DFT results

Crystal, Symmetry, Case, Functional, "Magnetic ions' share of the states at the poorer edge of the gap by DMFT, taken as 0 if there is no gap or a wide band sets it [%]", Electronic heat capacity coefficient by DMFT [mJ/(mol K²)]
CoScGe3, "Cmmm, orthorhombic", -, PBEsol+DMFT at 600 K with a fixed double counting, 0.00, 7.65
Mn2VTi3C, "Fd-3m, cubic", "double counting: fixed, bands: pbesol, kelvin: 600", PBEsol+DMFT at 600 K with a fixed double counting, 0.00, 33.6
Pt2Ca2Ge, "C2/c, monoclinic", -, r²SCAN+DMFT at 600 K with a fixed double counting, 0.00, 4.80
Cu6CaO8, "Fm-3m, cubic", -, PBEsol+DMFT at 600 K, 0.00, 54
Ti4N, Cmmm, -, PBEsol+DMFT at 600 K with a fixed double counting, 0.00, 8.40
Al4RuFe3, "I4/mmm, tetragonal", "double counting: fixed, bands: r2scan, kelvin: 600", r²SCAN+DMFT at 600 K with a fixed double counting, 0.00, 42.4
FeAlGe, P4/nmm, "double counting: fixed, bands: pbesol, kelvin: 600", PBEsol+DMFT at 600 K with a fixed double counting, 0.00, 7.8
NiFeMn3Si5, "P212121, orthorhombic", "double counting: fixed, bands: pbesol, kelvin: 600", PBEsol+DMFT at 600 K with a fixed double counting, 0.00, 49
Co4YLaB4, "P4/mmm, tetragonal", "double counting: fixed, bands: r2scan, kelvin: 600", r²SCAN+DMFT at 600 K with a fixed double counting, 0.00, 10
SnTi4, "P21/m, monoclinic", "double counting: fixed, bands: pbesol, kelvin: 600", PBEsol+DMFT at 600 K with a fixed double counting, 0.00, 26.65
Ni9Mg2La, "R-3m, rhombohedral", -, PBEsol+DMFT at 600 K with a fixed double counting, 0.00, 65
Al9Fe6Ge, "P4mm, tetragonal", "double counting: fixed, bands: pbesol, kelvin: 600", PBEsol+DMFT at 600 K with a fixed double counting, 0.00, 13
Cu3Au-type Pt3Ni, -, -, PBEsol+DMFT at 600 K with a fixed double counting, 0.00, 28.4
Al6CoFe3, "P4/mmm, tetragonal", "double counting: fixed, bands: pbesol, kelvin: 600", PBEsol+DMFT at 600 K with a fixed double counting, 0.00, 42
Ti2AsH, "Cmcm, orthorhombic", -, PBEsol+DMFT at 600 K with a fixed double counting, 0.00, 3.72
Ni10Ca4H13, "P4/nmm, tetragonal", "double counting: fixed, bands: pbesol, kelvin: 600", PBEsol+DMFT at 600 K with a fixed double counting, 0.00, 105